{"compound": "orthorhombic RuCoNiSi6", "space_group": "Imm2, orthorhombic", "method": "DFT-r2SCAN", "d_max from Si to its first coordination shell [angstrom]": 2.906}